{"compound": "orthorhombic CaCoGe2", "space_group": "Cmcm", "method": "r2SCAN", "cell volume V [Å³]": 290.1, "number of formula units Z": 4, "volume per atom [Å³]": 18.13}
{"compound": "tetragonal Sr2CaGaO", "space_group": "P4/mmm", "method": "r2SCAN+rVV10", "cell volume V [Å³]": 124.4, "number of formula units Z": 1, "volume per atom [Å³]": 24.88}
{"compound": "wurtzite CdO", "space_group": "P63mc", "method": "PBE", "cell volume V (4 atoms) [Å³]": 68.40}
{"compound": "monoclinic Tl3AsSeS2", "space_group": "Cm", "method": "r2SCAN+rVV10", "cell volume V [Å³]": 383.5, "number of atoms in the cell": 14}